Calculated properties

We ran GGA-PBEsol on Al<sub>2</sub>C<sub>2</sub>Ca (space group #164) and found that its unit cell volume is 64.11 Å³, its number of formula units Z is 1 and its volume per atom is 12.82 Å³. When MgScZnNi (space group F-43m) is calculated with GGA-PBEsol, the volume of the conventional unit cell is 251.6 Å³ and the number of atoms in the cell is 16. We ran B3LYP on antifluorite Na<sub>2</sub>O and found that its cell volume (12 atoms) is 169.3 Å³ and its volume per atom is 14.11 Å³. When F<sub>7</sub>GeHSi (space group #160) is calculated with rev-vdW-DF2, the cell volume (hexagonal axes, Z = 3) is 492.0 Å³ and the volume per atom is 16.40 Å³. When AlBInP<sub>3</sub> (space group #156) is calculated with PET-OMAD-S (machine-learned potential), the unit cell volume is 112.9 Å³ and the number of formula units Z is 1. We ran r²SCAN on CaCuO<sub>12</sub>P<sub>3</sub>Ti (space group #161) and found that its cell volume V (hexagonal axes, Z = 6) is 1358 Å³. We ran r²SCAN on Cu<sub>2</sub>InO<sub>4</sub>Sc (space group #164) and found that its volume of the unit cell (8 atoms) is 105.5 Å³. We ran RPBE on rock-salt NNb and found that its unit-cell volume is 89.51 Å³ and its number of formula units Z is 4. When Sb2SeTe2 (space group R3m) is calculated with PET-OMat-S+D3(BJ) (machine-learned potential), the cell volume V (hexagonal axes, Z = 3) is 447.2 Å³. When Ni4PtO6 (space group Fddd) is calculated with r2SCAN+U, the cell volume is 895.0 Å³ and the number of atoms in the cell is 88. When Zr2Ta6O19 (space group P63/mcm) is calculated with r2SCAN+rVV10, the volume of the conventional unit cell (Z = 2) is 661.5 Å³ and the volume per atom is 12.25 Å³. When BiCu<sub>3</sub>S<sub>4</sub> (space group #121) is calculated with GGA-PBEsol, the cell volume V is 314.5 Å³ and the number of atoms in the cell is 16. We ran r²SCAN on CClN<sub>2</sub>Sm (space group #11) and found that its unit cell volume (10 atoms) is 148.6 Å³. When B2 AlIr (space group #221) is calculated with PET-OMAD-S (machine-learned potential), the volume of the unit cell is 26.71 Å³ and the number of formula units Z is 1. We ran GGA-PBEsol on CoMoTiW (space group #44) and found that its cell volume V (Z = 2) is 114.1 Å³ and its volume per atom is 14.26 Å³. We ran r2SCAN+U on O<sub>16</sub>Si<sub>3</sub>V<sub>4</sub> (space group #220) and found that its unit cell volume is 1741 Å³ and its number of atoms in the cell is 92. When CdZnS2 (space group P3m1) is calculated with DFT-LDA, the volume of the unit cell (4 atoms) is 84.09 Å³. We ran r2SCAN-L on Ni<sub>3</sub>Pt<sub>2</sub>Sn<sub>4</sub> (space group #156) and found that its cell volume (9 atoms) is 160.2 Å³ and its volume per atom is 17.80 Å³. When INaO<sub>3</sub> (space group #161) is calculated with r²SCAN, the unit cell volume (hexagonal axes) is 468.0 Å³ and the number of formula units Z is 6. When K3GdV2O8 (space group P21/m) is calculated with r²SCAN, the conventional cell volume is 434.0 Å³ and the number of atoms in the cell is 28. When B<sub>2</sub>CNb<sub>2</sub> (space group #166) is calculated with r2SCAN+rVV10, the unit cell volume (hexagonal axes) is 149.8 Å³ and the number of formula units Z is 3. We ran GGA-PBEsol on cubic BaCaScTiO<sub>6</sub> (space group F-43m, No. 216) and found that its volume of the conventional unit cell is 512.4 Å³ and its number of formula units Z is 4. We ran GGA-PBE on La3LuO6 (space group Cm) and found that its unit cell volume is 316.1 Å³ and its number of formula units Z is 2. We ran PET-OMat-S (machine-learned potential) on Si<sub>2</sub>Sn (space group #53) and found that its volume of the unit cell (12 atoms) is 294.5 Å³. We ran r²SCAN on Cu<sub>2</sub>InIr (space group #123) and found that its unit cell volume is 57.16 Å³ and its number of atoms in the cell is 4. When InRuY<sub>3</sub> (space group #221) is calculated with r²SCAN, the conventional cell volume (Z = 1) is 147.2 Å³. We ran r²SCAN on As<sub>4</sub>Ga<sub>2</sub>PSb<sub>3</sub> (space group #44) and found that its unit cell volume is 544.9 Å³ and its number of atoms in the cell is 20. We ran B3LYP on EuB6 (space group Pm-3m) and found that its unit-cell volume is 73.36 Å³ and its number of atoms in the cell is 7. We ran r²SCAN on F<sub>4</sub>PdRa (space group #36) and found that its cell volume V (Z = 4) is 406.6 Å³. We ran r²SCAN on cubic Laves phase Al<sub>2</sub>Ho and found that its volume of the unit cell is 475.4 Å³ and its number of atoms in the cell is 24. When AgMnSe<sub>4</sub>Ti (space group #74) is calculated with r²SCAN, the cell volume (28 atoms) is 636.8 Å³. When CuGaPd<sub>4</sub> (space group #65) is calculated with r²SCAN, the volume of the unit cell is 169.2 Å³, the number of formula units Z is 2 and the volume per atom is 14.10 Å³.